Within r²SCAN, Ru3Au5 (space group C2/m) is found to have a unit cell volume (Z = 20) of 2568 Å³ and a volume per atom of 16.05 Å³.
Ti2CN (space group Pmm2) was studied in PBEsol, where its unit cell volume equals 40.07 Å³, its number of atoms in the cell equals 4 and its volume per atom equals 10.02 Å³.